Ca$_{5}$Au$_{4}$Bi (No. 123); r²SCAN; bulk elastic modulus: 52 GPa
CaZnGe$_{2}$N$_{4}$ (No. 82); r²SCAN; mean force-constant self-term for Ca: 172 N/m; mean force-constant self-term for Zn: 111 N/m; mean force-constant self-term for Ge: 430 N/m; mean force-constant self-term for N: 279 N/m
ThMn$_{4}$Al$_{8}$ (No. 139); r²SCAN; occupation n_6d per Th atom: 3.2; thorium 6d band centre (filled states only, Fermi level at zero): -2.83 eV; occupation n_5f per Th atom: 0.5; thorium 5f band centre (filled states only, Fermi level at zero): -1.57 eV; occupation n_3d per Mn atom: 5.8; manganese 3d band centre (filled states only, Fermi level at zero): -2.59 eV
CaCd$_{4}$O$_{5}$ (No. 87); r²SCAN shifted to the HSE06 gap; refractive index n (λ → ∞): 2.16; high-frequency dielectric constant ε$_{∞}$: 4.69; index of refraction at 589 nm: 2.28; Δn (long-wavelength limit): 0.000; birefringence (λ = 589 nm): 0.001; photon energy at which the direct absorption coefficient reaches 1 μm⁻¹: 2.67 eV
Cs$_{3}$Pb$_{2}$(CO$_{3}$)$_{3}$I (No. 12); r²SCAN; shear modulus of elasticity: 8.0 GPa; Young's modulus of elasticity: 20.9 GPa; Poisson's ratio σ: 0.30; ρ: 4.67 g/cm3; B: 15.5 GPa; A^U: 1.2
Dy$_{4}$HfMo$_{3}$O$_{14}$ (No. 148); r²SCAN+U; bulk elastic modulus: 196 GPa
m-hafnium(IV) oxide, hafnium-site titanium (Ti$_{Hf}$); HSE; photoluminescence linewidth at 300 K for recombination of a valence-band hole with the defect in charge state -1: 0.67 eV
CaAu$_{2}$F$_{12}$ (No. 5); r²SCAN; powder SHG coefficient: 0.09 pm/V; maximum SHG coefficient d for parallel pump and harmonic polarizations: 0.14 pm/V; Miller's delta: 0.021 pm/V
FeNi$_{3}$Pt$_{12}$ (No. 123); r²SCAN; Fe-site V$_{zz}$: -0.48 ×10²¹ V/m²; EFG asymmetry parameter η at the Fe site: 0.00
Pd8BBi2 (C2/m); r²SCAN; perceptual lightness L*: 78; CIE 1976 a* coordinate: 2; b* value: 3; C*: 4
CuPdSe4 (P2/c); r²SCAN; plasma frequency: 2.71 eV; √⟨v_F²⟩: 2.90 ×10⁵ m/s; ρ·λ: 21.3 ×10⁻¹⁶ Ω m²; smallest principal plasma frequency: 2.55 eV; plasma frequency along the direction where it is highest: 2.99 eV; ρλ product along the best axis: 18.6 ×10⁻¹⁶ Ω m²
ZrCu$_{2}$Ga (No. 225), -2.25% strain along the [111] axis, no transverse cell relaxation; r²SCAN; lowest zone-center optical phonon frequency (negative if imaginary): 141.6 cm⁻¹
PaFeAsN (No. 129); r²SCAN; electronic density of states N(E$_{F}$) with SO coupling: 0.21 per eV per atom
CsAgGeF6 (P312); HSE; calculated min. direct gap: 5.08 eV; calculated energy gap including spin-orbit interaction: 4.95 eV; calculated direct band gap with SOC: 4.95 eV
Y$_{3}$Mg$_{2}$Zn (No. 123); r²SCAN; real dielectric function ε$_{1}$(633 nm): -2.4; optical dielectric constant (imaginary part, 633 nm): 17
Ta$_{2}$W$_{4}$Ti (No. 166); PET-MAD-S 1.6 (machine-learned potential); lowest zone-center optical phonon frequency (negative if imaginary): 103.5 cm⁻¹
Sc$_{2}$TaRu$_{5}$Si$_{2}$ (No. 127); r²SCAN; maximum ρλ over the transport axes: 36.3 ×10⁻¹⁶ Ω m²
PtBiTe (No. 31), under uniaxial strain of +0.8% in the [001] direction; GGA-PBEsol; lowest zone-center optical phonon frequency (negative if imaginary): 51.80 cm⁻¹
Zn$_{0.125}$Cd$_{0.875}$Te/Zn$_{0.75}$Cd$_{0.25}$Te heterojunction, coherently strained to (001)-oriented Zn$_{0.25}$Cd$_{0.75}$Te; HSE06 with spin–orbit coupling; conduction band discontinuity ΔE$_{c}$ (positive if higher in Zn$_{0.75}$Cd$_{0.25}$Te): 0.263 eV; valence band discontinuity ΔE$_{v}$ (positive if higher in Zn$_{0.125}$Cd$_{0.875}$Te): -0.0898 eV; calculated E$_{g}$(Zn$_{0.125}$Cd$_{0.875}$Te): 1.30 eV; calculated E$_{g}$(Zn$_{0.75}$Cd$_{0.25}$Te): 1.48 eV
beta-diboron trioxide (No. 36); r²SCAN; hole mass along the a-axis: 2.4 m_e; hole effective mass along c: 2.5 m_e; hole effective mass along [010]: 5.1 m_e
BaAl$_{2}$Sb$_{2}$O$_{7}$ (No. 155), hydrogen in an interstitial position (H$_{i}$), at the chemical potential limit most favorable to the defect; r²SCAN with HSE06 band edges (remark: further charges may be stable); defect formation energy with E$_{F}$ halfway between the VBM and CBM: 0.83 eV
B1 barium monosulfide, sulfur-site nitrogen (N$_{S}$), at the chemical potential limit most favorable to the defect; r²SCAN+rVV10 with HSE06 band edges (remark: further charges may be stable); defect formation energy ΔH$_{D}$,q (q = +3, E$_{F}$ = E$_{V}$): -0.30 eV; defect formation energy ΔH$_{D}$,q (q = +2, E$_{F}$ = E$_{V}$): -0.45 eV; defect formation energy ΔH$_{D}$,q (q = +1, E$_{F}$ = E$_{V}$): 0.56 eV; defect formation energy ΔH$_{D}$,q (q = 0, E$_{F}$ = E$_{V}$): 1.53 eV; defect formation energy ΔH$_{D}$,q (q = -1, E$_{F}$ = E$_{V}$): 3.62 eV
VMnIrNi (No. 47), +2% strain along the [100] axis, no transverse cell relaxation; r²SCAN+rVV10 (remark: doubtful); net magnetization: 0.60 Bohr magnetons per atom
KAg2VCl6 (R3); r²SCAN+U+rVV10; E_above_hull: 49 meV atom⁻¹; ρ: 3.51 g/cm3
TlPa(BO$_{3}$)$_{2}$ (No. 15); r²SCAN shifted to the HSE06 gap; refractive index at 589 nm at 28° to the c axis: 1.84; refractive index at 589 nm for light polarized at 43° to a: 1.92; b-axis refractive index at 589 nm: 1.93
NbPt3Zn2 (P4/mmm); r²SCAN; free-carrier plasma energy without interband screening: 5.82 eV; energy of the lowest plasmon mode: 19.20 eV; Q$_{LSP}$ (−ε′/ε″) at 633 nm: 0.25; opaque-surface solar absorptance α$_{sol}$: 37 %; light transmittance τ$_{v}$ of a 10 nm layer: 21 %; spectral width of the indefinite-permittivity range: 0.00 eV
SrAg4Al9 (I4/mcm); r²SCAN; perceptual lightness L*: 87; CIE 1976 a* coordinate: -1; b* value: 1; C*: 1
K$_{3}$CeNp$_{2}$S$_{6}$ (No. 12); r²SCAN+rVV10; Ce magnetic moment: 1.04 μB; Np magnetic moment: 3.63 μB
PaVO$_{4}$F (No. 12); r²SCAN; T$_{N}$: 24 K; magnetic transition temperature (MFA): 32 K; T$_{CW}$: 0.97 K; bandwidth of the spin-wave dispersion: 23 meV; maximum spin-wave velocity: 6.9 km/s; lowest magnon propagation speed: 3.3 km/s
rock salt thulium monoarsenide, (110) surface, 6.1 Å thin film; DFT-LDA; spin polarisation in the vicinity of the Fermi level: -89.74 %; highest spin moment of any atom: 1.465 μB
Mg$_{5}$VO$_{6}$ (No. 12); GGA-PBEsol; modulus of rigidity (Hill average): 118.8 GPa; aggregate Young's modulus Y (VRH): 287.4 GPa; highest spin moment of any atom: 2.287 μB; isotropic Poisson ratio (VRH): 0.209; longitudinal sound velocity v$_{l}$ (polycrystalline): 9.053 km/s; S-wave velocity of the polycrystalline material: 5.489 km/s
LaAg$_{2}$BiS$_{4}$ (No. 10); r²SCAN; electron effective mass along the b axis: 0.18 m_e; electron effective mass at 4° from the c axis: 0.40 m_e; CB effective mass m$_{e}$* at 4° from the a* direction: 0.86 m_e